Computed values

Compound, Symmetry, Theory, Result
LiPaNSe, R-3m, DFT-r2SCAN, basal-plane hole effective mass 7.2 m_0; mh* along c 20 m_0
Li3TiV2O6, P-1, r2SCAN+U, effective hole mass 10° away from the [110] direction 6.8 m_0; effective hole mass 13° away from the [10−1] direction 12 m_0; effective hole mass 24° away from the [1−11] direction 15 m_0